{"compound": "Y2Zn3P4", "space_group": "P63/mmc", "method": "r²SCAN", "ΔH_f [eV/atom]": -1.00}
{"compound": "Mg2RhIr", "space_group": "Imm2, #44", "method": "PBE", "magnetization M [μ_B/atom]": 0.00}
{"compound": "IrPtCu2Zn4", "space_group": "P4/mmm, #123", "method": "r²SCAN", "mass density [g/cm3]": 12.16, "cohesive energy per atom [eV/atom]": 3.62, "N(E_F) [per eV per atom]": 0.25}
{"compound": "Zr3CON", "space_group": "Imm2, #44", "method": "PBE", "magnetization M [μ_B/atom]": 0.00}